lanthanum zinc nitride (La$_{6}$ZnN$_{2}$) (I4/mmm) / r²SCAN+rVV10 / Im ε$_{inter}$ at ħω = 3 eV: 6.4 / Im ε$_{inter}$ at ħω = 5 eV: 5.9
VNi$_{2}$Ir$_{2}$ intermetallic (C2/m) / r2SCAN / Im ε$_{inter}$ at ħω = 0.5 eV: 130 / Im ε$_{inter}$ at ħω = 0.75 eV: 67 / Im ε$_{inter}$ at ħω = 1 eV: 51 / Im ε$_{inter}$ at ħω = 1.25 eV: 48 / Im ε$_{inter}$ at ħω = 1.5 eV: 51 / Im ε$_{inter}$ at ħω = 2 eV: 43
La2MgN (R3m) / r²SCAN+rVV10 / Im ε$_{inter}$ at ħω = 3 eV: 3.9 / Im ε$_{inter}$ at ħω = 5 eV: 5.7
Y3Pd2Ga3Ge (P-62m) / r2SCAN / Im ε$_{inter}$ at ħω = 0.5 eV: 64 / Im ε$_{inter}$ at ħω = 0.75 eV: 43 / Im ε$_{inter}$ at ħω = 1 eV: 29 / Im ε$_{inter}$ at ħω = 1.25 eV: 23 / Im ε$_{inter}$ at ħω = 1.5 eV: 45 / Im ε$_{inter}$ at ħω = 2 eV: 24